We ran HSE06 + spin-orbit coupling on CuInZrSe2S in Cmcm and found that its intrinsic thermopower at 600 K is 140 uV/K and its intrinsic thermopower at 900 K is 82 uV/K.